First-principles data

## MAX-phase V₂GaC
r2SCAN meta-GGA results
wavelength (dip in reflectance): 480 nm
reflectance (dip in reflectance): 48 %

## samarium hydroxide sulfate (Sm(SO₄)(OH)) [#14]
r2SCAN meta-GGA results
mean Bader basin volume (Sm): 14.8 Å³
mean Bader basin volume (H): 2.3 Å³
mean Bader basin volume (S): 3.3 Å³
mean Bader basin volume (O): 13.7 Å³

## K₄Sc₃RuO₈ (potassium scandium ruthenium oxide) [#166]
r2SCAN meta-GGA results
energy of formation: -2.6 eV per atom

## C₁₆H₆Cl₂N₄ [#14]
r2SCAN+rVV10 results
field gradient Vzz (Cl): 35.4 ×10²¹ V/m²
field gradient's asymmetry (Cl): 0.18
quadrupole coupling size (Cl): 69.9 MHz
highest NQR line (Cl): 35.1 MHz